First-principles data

BaHo2O5Pd (No. 127); HISS (remark: other calculations of this phase find no net moment); net moment: 8.00 μB/formula unit
Ti2FeIrCo2Al2 (P-4m2); r²SCAN (remark: doubtful); net moment: 1.00 μB/formula unit
Mn2N3Sb (No. 36); r2SCAN+rVV10; net moment: 0.00 μB/formula unit
Ba5SrAuScHf2Ti2O18 (Imm2); r²SCAN; net moment: 0.00 μB/formula unit
SeSi2 (No. 63); optB86b-vdW; net moment: 0.00 μB/formula unit
Co4Fe5Ni (No. 65); PBE (remark: another spin order may be lower); net moment: 21.25 μB/formula unit
AlMn2Pt3 (No. 99); r²SCAN (remark: another spin order may be lower); net moment: 8.31 μB/formula unit
GaPt4Zn2 (No. 71); optB86b-vdW; net moment: 0.00 μB/formula unit
CaIn4Pd (No. 63); r²SCAN; net moment: 0.00 μB/formula unit
Zr6Ni6TlPb5 (C222); r²SCAN; net moment: 0.00 μB/formula unit
Al3Cu5In2O10 (No. 63); HSE06; net moment: 0.00 μB/formula unit
Fe2Co2N (P4/mmm); r²SCAN; net moment: 8.83 μB/formula unit
BeIn2O4 (No. 139); HSE06; net moment: 0.00 μB/formula unit
La2RhIr3Sb4 (P-4m2); r²SCAN; net moment: 0.00 μB/formula unit
SbSnTi (No. 70); r²SCAN; net moment: 0.00 μB/formula unit
MoNbSeTe3 (No. 156); rVV10 (remark: another spin order may be lower); net moment: 0.58 μB/formula unit